We ran PET-MAD-S 1.6 (machine-learned potential) on MoO3 (Cmcm) (remark: doubtful: it includes the strain energy of another functional's geometry) and found that its energy relative to the P21/m phase is 18.26 meV per atom.